DFT results

DFT-PBEsol predicts that Sc4Pt7Ga6 (space group Im-3m) has a cell volume V of 549.1 Å³ and a number of atoms in the cell of 34.